Simulation summary

tetragonal ScPd$_5$Se (scandium palladium selenide) (space group P4/mmm)
functional: r²SCAN
remark: metallic, and in good metals electrons carry most of the heat
B/G: 2.99
speed of longitudinal sound waves: 4.66 km/s
v$_t$: 2.24 km/s
average sound speed v$_{avg}$: 2.52 km/s
Θ$_D$: 295 K
minimum lattice thermal conductivity κ$_{min}$: 0.79 W/m-K

monoclinic LaYRu$_2$Si$_4$ (lanthanum yttrium ruthenium silicide) (space group Pm)
functional: r²SCAN
remark: metallic, and in good metals electrons carry most of the heat
B/G: 2.05
speed of longitudinal sound waves: 5.97 km/s
v$_t$: 3.24 km/s
average sound speed v$_{avg}$: 3.62 km/s
Θ$_D$: 408 K
minimum lattice thermal conductivity κ$_{min}$: 0.99 W/m-K

rhombohedral Ca$_4$C$_3$S (space group R3m)
functional: r2SCAN+rVV10
remark: metallic, and in good metals electrons carry most of the heat
B/G: 2.52
speed of longitudinal sound waves: 5.88 km/s
v$_t$: 2.99 km/s
average sound speed v$_{avg}$: 3.35 km/s
Θ$_D$: 360 K
minimum lattice thermal conductivity κ$_{min}$: 0.86 W/m-K

FeCo7 (space group Pmmm)
functional: r²SCAN
remark: metallic, and in good metals electrons carry most of the heat
B/G: 2.39
speed of longitudinal sound waves: 6.03 km/s
v$_t$: 3.12 km/s
average sound speed v$_{avg}$: 3.50 km/s
Θ$_D$: 469 K
minimum lattice thermal conductivity κ$_{min}$: 1.4 W/m-K

rhombohedral ScAl(BO$_3$)$_2$ (space group R$\bar{3}$)
functional: r²SCAN
B/G: 1.78
speed of longitudinal sound waves: 9.96 km/s
v$_t$: 5.64 km/s
average sound speed v$_{avg}$: 6.27 km/s
Θ$_D$: 900 K
minimum lattice thermal conductivity κ$_{min}$: 2.7 W/m-K

double perovskite Cs$_2$KTbCl$_6$
functional: r2SCAN+rVV10
B/G: 2.24
speed of longitudinal sound waves: 3.20 km/s
v$_t$: 1.69 km/s
average sound speed v$_{avg}$: 1.89 km/s
Θ$_D$: 173 K
minimum lattice thermal conductivity κ$_{min}$: 0.35 W/m-K

rhombohedral Sc-Co compound Sc$_4$Co$_3$ (space group R$\bar{3}$m)
functional: r²SCAN
remark: metallic, and in good metals electrons carry most of the heat
B/G: 1.67
speed of longitudinal sound waves: 5.35 km/s
v$_t$: 3.08 km/s
average sound speed v$_{avg}$: 3.42 km/s
Θ$_D$: 395 K
minimum lattice thermal conductivity κ$_{min}$: 0.96 W/m-K

β-MnO$_2$
functional: r2SCAN+U
B/G: 2.11
speed of longitudinal sound waves: 8.86 km/s
v$_t$: 4.78 km/s
average sound speed v$_{avg}$: 5.33 km/s
Θ$_D$: 756 K
minimum lattice thermal conductivity κ$_{min}$: 2.3 W/m-K